Computed values

TiSi$_{3}$C$_{4}$ (P$\bar{4}$m2) by PBEsol → conventional cell volume 87.76 Å³, number of atoms in the cell 8
HgZnF$_{4}$ (I4$_{1}$/a) by r2SCAN → unit cell volume (24 atoms) 313.2 Å³, volume per atom 13.05 Å³
SrMg$_{2}$As$_{2}$ (P$\bar{3}$m1) by r2SCAN → conventional cell volume (5 atoms) 125.1 Å³
AuBe5-type UNi$_{5}$ by r2SCAN → volume of the conventional unit cell 300.2 Å³, number of formula units Z 4
Ni13Cu3 (Amm2) by r2SCAN → conventional cell volume (32 atoms) 341.1 Å³
Rb$_{3}$LaCe$_{2}$Te$_{6}$ (C2/m) by r2SCAN+rVV10 → cell volume V (Z = 2) 959.5 Å³, volume per atom 39.98 Å³
SnGeSi (P$\bar{3}$m1) by PBEsol → unit cell volume (Z = 2) 152.7 Å³, volume per atom 25.44 Å³
Al$_{2}$B$_{3}$N$_{5}$ (I$\bar{4}$m2) by r2SCAN+D4 → unit cell volume (Z = 2) 150.4 Å³
Ga6P2As3Sb (P-4m2) by HISS → conventional cell volume 269.8 Å³, number of formula units Z 1, volume per atom 22.49 Å³
Zr6PtZn (Pm-3) by PBEsol → unit-cell volume 157.3 Å³, number of atoms in the cell 8
Sr$_{4}$Ru$_{2}$MoO$_{12}$ (R$\bar{3}$) by r2SCAN → unit cell volume (hexagonal axes, Z = 3) 725.0 Å³
Hf3ScN (Cmcm) by HSE06 → unit cell volume 372.3 Å³, number of formula units Z 4
Ge$_{7}$C (P$\bar{4}$3m) by PBEsol → unit cell volume 158.6 Å³, number of formula units Z 1
LiTi$_{2}$V$_{2}$O$_{6}$ (C2/m) by r2SCAN → conventional cell volume 214.5 Å³, number of atoms in the cell 22, volume per atom 9.750 Å³
K$_{2}$P$_{3}$ (Fmmm) by r2SCAN → cell volume V 1151 Å³, number of formula units Z 8
Ga2Ge2O7 (C2/c) by HSE06 → unit cell volume (44 atoms) 535.0 Å³
V$_{2}$CrN (P6$_{3}$/mmc) by r2SCAN (remark: doubtful: a missing or small moment may come from starting with too little spin, or none) → conventional cell volume 86.50 Å³, number of atoms in the cell 8
Y4Co4InGa (P4/m) by PET-OMat-S (machine-learned potential) → volume of the conventional unit cell 192.6 Å³, number of formula units Z 1
4H-silver (P6$_{3}$/mmc) by EAM (force field) → cell volume (4 atoms) 68.21 Å³, volume per atom 17.05 Å³
BeC2 (P42/mnm) by vdW-DF3-opt1 → unit cell volume 56.08 Å³, number of atoms in the cell 6
phosphorus mononitride (PN) (C2/m) by rev-vdW-DF2 → cell volume 161.6 Å³, number of formula units Z 4
Ba6Sr2MgCa3 (Imm2) by r2SCAN+SOC → unit cell volume (24 atoms) 1263 Å³
Cs$_{4}$NbAlSb$_{4}$ (I222) by r2SCAN+rVV10 → cell volume 860.8 Å³, number of atoms in the cell 20
Nb$_{6}$CN$_{2}$ (P312) by PBEsol → volume of the unit cell 119.5 Å³, number of formula units Z 1